beta-cuprous aluminum chloride (CuAlCl4)
functional: r2SCAN+rVV10
phonon entropy S_ph(50 K): 35.4 J/(mol K)
phonon entropy S_ph(100 K): 84.6 J/(mol K)
phonon entropy S_ph(200 K): 158.4 J/(mol K)
phonon entropy S_ph(298 K): 209.4 J/(mol K)
phonon entropy S_ph(600 K): 308.4 J/(mol K)
phonon entropy S_ph(1000 K): 383.4 J/(mol K)